| formula | symmetry | system | method | remark | result |
|---|---|---|---|---|---|
| monoclinic MgZn2Te3 (magnesium zinc telluride) | #9 | Tm substitutional on Zn (Tm_Zn), site 4a at 0.0 0.25 0.5 | DFT-HSE06 | 4f levels left out | trap level E_t − E_v (+/-) 2.11 eV; trap depth E_c − E_t (+/-) 0.48 eV |
| hexagonal Sr2(NO3)(OH)3 | #189 | F substitutional on O (F_O), site 3f at 0.81 0 0 | r2SCAN with HSE06 band edges | - | acceptor ionization energy (0/-) 2.84 eV; trap depth E_c − E_t (0/-) 1.91 eV |
| amorphous gallium-oxygen (40 at.% Ga and 60 at.% O) | - | S substitutional on O (S_O), mean over sites | DFT-HSE06 | this method failed its lab check; a learned potential made the glass | trap level E_t − E_v (2+/+) 2.63 eV; trap depth E_c − E_t (2+/+) 1.12 eV; trap level E_t − E_v (+/0) 1.23 eV; donor ionization energy (+/0) 2.52 eV; trap level E_t − E_v (2+/0) 1.93 eV; trap depth E_c − E_t (2+/0) 1.82 eV |
| monoclinic Zn4V2O9 (zinc vanadium oxide) | #4 | native Zn interstitial (Zn_i) | DFT-HSE06 | - | trap level E_t − E_v (2+/+) 2.43 eV; trap depth E_c − E_t (2+/+) 1.56 eV; trap level E_t − E_v (+/0) 2.64 eV; donor ionization energy (+/0) 1.35 eV |